Formula, Space group, Theory, Result
La2YPdPt2Sn3, Amm2, r²SCAN, energy above hull 12 meV/atom; cohesive energy 5.24 eV/atom; states at Fermi level 0.33 per eV per atom; unenhanced Sommerfeld coefficient 7.02 mJ/(mol K²); density 9.68 g/cm³; formation energy with spin-orbit coupling -1.088 eV/atom
ZrCoSi, Pnma, r²SCAN, energy above hull 0.0 meV/atom; cohesive energy 5.84 eV/atom; states at Fermi level 0.45 per eV per atom; unenhanced Sommerfeld coefficient 3.18 mJ/(mol K²); density 6.68 g/cm³
Be1 Cs2 I5, Cm, r2SCAN+rVV10, energy above hull 77 meV/atom; cohesive energy 2.70 eV/atom; states at Fermi level 0.07 per eV per atom; unenhanced Sommerfeld coefficient 1.36 mJ/(mol K²); density 4.11 g/cm³; formation energy with spin-orbit coupling -1.101 eV/atom
ScMn2Sn2, I4/mmm, r²SCAN, energy above hull 163 meV/atom; cohesive energy 3.55 eV/atom; states at Fermi level 0.48 per eV per atom; unenhanced Sommerfeld coefficient 5.60 mJ/(mol K²); density 6.11 g/cm³; formation energy with spin-orbit coupling -0.151 eV/atom
Sn2 Ti3 V3, Pmm2, r²SCAN, energy above hull 91 meV/atom; cohesive energy 4.56 eV/atom; states at Fermi level 0.84 per eV per atom; unenhanced Sommerfeld coefficient 15.92 mJ/(mol K²); density 6.54 g/cm³; formation energy with spin-orbit coupling -0.235 eV/atom
Ba2 Mg1 O6 Re1, Fm-3m, r²SCAN, energy above hull 0.0 meV/atom; cohesive energy 5.75 eV/atom; states at Fermi level 0.40 per eV per atom; unenhanced Sommerfeld coefficient 9.3 mJ/(mol K²); density 7.31 g/cm³; formation energy with spin-orbit coupling -2.707 eV/atom
I1 Sb1 Yb2, R-3m, r2SCAN+rVV10, energy above hull 34 meV/atom; cohesive energy 3.55 eV/atom; states at Fermi level 0.48 per eV per atom; unenhanced Sommerfeld coefficient 4.48 mJ/(mol K²); density 7.79 g/cm³; formation energy with spin-orbit coupling -1.332 eV/atom
IrPdB, Fdd2, r²SCAN, energy above hull 0.0 meV/atom; cohesive energy 6.11 eV/atom; states at Fermi level 0.41 per eV per atom; unenhanced Sommerfeld coefficient 2.85 mJ/(mol K²); density 13.83 g/cm³; formation energy with spin-orbit coupling -0.291 eV/atom